- cadmium(II) telluride (CdTe) [P-3m1, no. 164]: r²SCAN+rVV10 net magnetic moment 0.00 μB per formula unit
- MoGaF6 [Fm-3m]: DFT-HSE06 (remark: another spin order may be lower) net moment per formula unit 3.00 μB
- Cu2HgO2 [P41212, no. 92]: DFT-HSE06 total spin moment 0.00 μB per formula unit
- NbCuSi2 [P4/nmm, no. 129]: DFT-r2SCAN magnetic moment 0.00 μB/formula unit
- LuCoAl2 [Cmcm, no. 63]: DFT-PBE magnetic moment 0.00 μB/formula unit
- CaLuRh4 [F-43m]: DFT-PBEsol total spin moment 0.00 μB/formula unit
- CoRu [R-3m, no. 166]: DFT (LDA) magnetic moment 0.00 μB/formula unit
- LiReMn2H6 [Fm-3m, no. 225]: DFT-r2SCAN net moment 0.00 μB/formula unit
- HfPo2 [Immm]: r²SCAN+D4 magnetic moment per formula unit 0.00 μB
- Ru2MnSn [Fm-3m]: DFT (LDA) (remark: not the ground state) total magnetic moment 3.07 μB per formula unit
- Nb29N49 [Cm, no. 8]: DFT-PBEsol total spin moment 0.00 μB per formula unit
- Li6CuFe2O10 [P-1, no. 2]: r²SCAN+U magnetic moment 5.00 μB per formula unit